At the optB86b-vdW level, CsSmCdSe3 (space group Cmcm) shows a cell volume V (Z = 4) of 761.0 Å³ and a volume per atom of 31.71 Å³.
At the GGA-PBEsol level, cubic BAs shows a unit-cell volume of 109.0 Å³, a number of atoms in the cell of 8 and a volume per atom of 13.62 Å³.
According to r2SCAN+rVV10, Hf5Sn7O24 (space group P2) has a cell volume of 429.8 Å³, a number of atoms in the cell of 36 and a volume per atom of 11.94 Å³.
According to WC, L12 Ni3Ge has a volume of the conventional unit cell of 44.32 Å³, a number of atoms in the cell of 4 and a volume per atom of 11.08 Å³.